DFT results

[DFT-HSE06] Ba2Nb2O7 (Cmc2_1, #36), substitutional W on the Nb site, 4a position with (x, y, z) = (0, 0.34, 0.45) (remark: further charges may be stable): (0/+1) thermodynamic transition level above the valence band edge = 3.88 eV, (0/+1) thermodynamic transition level below the conduction band edge = 0.38 eV, (-1/0) thermodynamic transition level above the valence band edge = 3.93 eV, (-1/0) thermodynamic transition level below the conduction band edge = 0.33 eV
[DFT-r2SCAN] Au6InGe2 (C2/m, #12): magnitude of the Ge quadrupole coupling constant = 19.1 MHz, frequency of the uppermost Ge NQR line = 3.19 MHz
[DFT-r2SCAN] Ti3Rh12Sn (P4/mmm, #123): closest Ti–Rh contact distance = 2.65 angstrom, nearest-neighbour Rh–Rh distance = 2.69 angstrom, closest Rh–Sn contact distance = 2.72 angstrom
[DFT-r2SCAN] Mg2RuAl3 (P6_3/mmc, #194): average atomic basin volume of magnesium from Bader analysis = 6.3 Å^3, average atomic basin volume of ruthenium from Bader analysis = 40.1 Å^3, average atomic basin volume of aluminum from Bader analysis = 15.9 Å^3
[Boltzmann equation in PET-OMat, on a structure that the potential relaxed and DFT didn't] HfO2 (P4_2/mnm, #136), temperature: 300: wave-like tunneling fraction of κ_L at room temperature from the Boltzmann transport equation with a machine learning potential = 1.23 %, 4ph share of the total scattering rate of heat-carrying phonons at room temperature (phonon BTE with an ML potential) = 5.4 %, phonon mean free path at 50% cumulative lattice thermal conductivity at room temperature (BTE, machine-learning potential) = 36.0 nm, κ_lat (a axis, 300 K, MLIP-BTE) = 18.40 W/(m K), MLIP-based phonon thermal conductivity in the b direction at room temperature from Boltzmann transport theory = 18.40 W/(m K), c-axis phonon thermal conductivity κ_ph at room temperature (Boltzmann transport equation, MLFF) = 26.92 W/(m K) [experiment: HfO2 (monoclinic, P21/c): thermal conductivity = 1.67 W/(m K) (311 K)]
[DFT-r2SCAN] RhSi3P3 (001) surface (P2_1, #4), P-terminated, with SiP beneath: surface energy = 1.2 J/m^2
[r2SCAN+rVV10] RbHgNpTe3 (Cmcm, #63): centroid of the occupied Np 5f PDOS (E_VBM = 0) = -0.88 eV, occupation n_5s per Te atom = 1.8, centroid of the occupied Te 5s PDOS (E_VBM = 0) = -11.22 eV, occupation n_5p per Te atom = 4.7, centroid of the occupied Te 5p PDOS (E_VBM = 0) = -2.48 eV
[DFT-r2SCAN] Gd3Mg2Au3Al (Amm2, #38): magnitude of the Al quadrupole coupling constant = 1.57 MHz, frequency of the uppermost Al NQR line = 0.470 MHz
[DFT-r2SCAN] BaRuSn4 (I4/mcm, #140): wavelength at the reflectance minimum = 620 nm, minimum reflectance of the dip = 35 %
[r2SCAN+U] MnBO3 (C2/c): shear modulus G = 75.7 GPa, Young modulus = 196 GPa, Poisson ratio (ν) = 0.30, ρ_calc = 4.13 g cm⁻³, bulk modulus = 146 GPa, universal elastic anisotropy (A_U) = 1.0
[DFT-PBEsol] infinite-layer LaNiO2: minimum optical phonon frequency ω_min at the Γ point (imaginary modes negative) = 108.5 1/cm
[WC] ordered K0.2Na0.8I (Immm, #71): hole conductivity effective mass (directional harmonic mean) = 0.858 m₀
[DFT-r2SCAN] Ba6W2ON6 (R-3): elastic constant C11 = 105 GPa, elastic constant C12 = 41.0 GPa, elastic constant C13 = 42.7 GPa, elastic constant C33 = 59.1 GPa, elastic constant C44 = 26.7 GPa, elastic constant C14 = 4.5 GPa
[DFT-r2SCAN] PbGe2Te3 (Cm, #8) (remark: without LO-TO splitting): ω_max(Γ) = 156 1/cm
[DFT-r2SCAN] Na6O(SO4)2 (Fm-3m, #225): vibrational free energy at 50 K = 75 meV atom⁻¹, vibrational free energy at 100 K = 73 meV atom⁻¹, vibrational free energy at 200 K = 63 meV atom⁻¹, vibrational free energy at 298 K = 45 meV atom⁻¹, vibrational free energy at 600 K = -45 meV atom⁻¹, vibrational free energy at 1000 K = -218 meV atom⁻¹
[r2SCAN+rVV10] Rb4KAu2Br3 (P4/mmm): heat of formation = -1.3 eV per atom